Calculated properties

Q: What does PBE give for Co2Ge (space group Pnma)?
A: The volume of the unit cell is 139.4 Å³ and the number of atoms in the cell is 12.

Q: What does r²SCAN give for Fe3Co2Ga (space group C2/m)?
A: The cell volume V (Z = 2) is 141.7 Å³.

Q: What does r²SCAN give for MnCo2Sn (space group Fm-3m)?
A: The unit cell volume (16 atoms) is 210.8 Å³.

Q: What does HSE06 give for the In-Pt compound In$_{3}$Pt$_{2}$ (space group C2/m)?
A: The cell volume is 200.8 Å³, the number of atoms in the cell is 10 and the volume per atom is 20.08 Å³.

Q: What does PBEsol give for ordered BeHg$_{4}$Se$_{3}$Te$_{0.5}$S$_{1.5}$ (space group C2)?
A: The unit cell volume is 1026 Å³, the number of atoms in the cell is 40 and the volume per atom is 25.66 Å³.

Task: estimate the PET-OMat-S (machine-learned potential) result for iron aluminum silicide (FeAlSi$_{2}$) (space group Cmcm).
Answer: unit cell volume 208.8 Å³ and number of atoms in the cell 16

Q: What does MACE-MPA-0 (machine-learned potential) give for gallium aluminum arsenide (Ga$_{2}$AlAs$_{3}$) (space group Cc)?
A: The unit cell volume is 567.6 Å³ and the number of formula units Z is 4.

Task: estimate the PBEsol result for SrSn2Sb2 (space group R-3m).
Answer: cell volume V (hexagonal axes, 15 atoms) 470.0 Å³ and volume per atom 31.34 Å³

Q: What does HSE06 give for Fe$_{3}$As$_{2}$O$_{8}$ (space group P$\bar{1}$)?
A: The unit cell volume (Z = 1) is 167.2 Å³.

Q: What does r²SCAN give for ordered PbS$_{0.25}$Se$_{0.5}$Te$_{0.25}$ (space group Cmmm)?
A: The cell volume (16 atoms) is 480.0 Å³ and the volume per atom is 30.00 Å³.

Q: What does PBEsol give for the W-Ru-Al compound WRuAl (space group I4mm)?
A: The unit cell volume is 84.68 Å³, the number of atoms in the cell is 6 and the volume per atom is 14.11 Å³.

Q: What does PBEsol give for magnesium zinc scandium selenide (MgZnSc$_{4}$Se$_{8}$) (space group F$\bar{4}$3m)?
A: The unit cell volume is 1329 Å³ and the number of formula units Z is 4.

Task: estimate the GFN1-xTB (tight binding) result for rhodium cobalt silicide (RhCo$_{3}$Si$_{4}$) (space group R3).
Answer: unit cell volume (hexagonal axes) 292.8 Å³ and number of formula units Z 3

Task: estimate the r²SCAN result for calcium aluminum phosphide (CaAl$_{5}$P$_{3}$) (space group P2$_{1}$/c).
Answer: conventional cell volume 1467 Å³ and number of formula units Z 8

Task: estimate the PBE result for Heusler GaMnCo$_{2}$ (space group Fm$\bar{3}$m).
Answer: volume of the conventional unit cell (Z = 4) 186.7 Å³

Task: estimate the PET-OMAD-S (machine-learned potential) result for SrSiV$_{2}$O$_{8}$ (space group P$\bar{3}$).
Answer: cell volume V 159.1 Å³, number of formula units Z 1 and volume per atom 13.26 Å³

Task: estimate the PBE result for TaSi3C2Ge2 (space group P3m1).
Answer: unit-cell volume (8 atoms) 120.9 Å³ and volume per atom 15.11 Å³

Q: What does r²SCAN give for SrCaIr2N2 (space group P-4m2)?
A: The cell volume (6 atoms) is 105.3 Å³.

Task: estimate the optB86b-vdW result for BiSbTe$_{2}$ (space group P3m1).
Answer: unit-cell volume (12 atoms) 409.1 Å³

Q: What does BEEF-vdW give for Li2InAlSeS3 (space group P1)?
A: The cell volume is 179.9 Å³, the number of formula units Z is 1 and the volume per atom is 22.49 Å³.

Q: What does PET-OMat-S (machine-learned potential) give for Pd3Te2 (space group Ibam)?
A: The unit cell volume is 406.2 Å³, the number of atoms in the cell is 20 and the volume per atom is 20.31 Å³.

Task: estimate the PBEsol result for Ti2Ta2VN5 (space group I4mm).
Answer: volume of the unit cell (20 atoms) 194.4 Å³

Q: What does r²SCAN+rVV10 give for zinc aluminum sulfide (ZnAl$_{2}$S$_{4}$) (space group I$\bar{4}$)?
A: The cell volume V (14 atoms) is 287.4 Å³.

Task: estimate the r²SCAN result for SmLaSiO$_{5}$ (space group P2$_{1}$/c).
Answer: unit-cell volume (Z = 4) 445.4 Å³ and volume per atom 13.92 Å³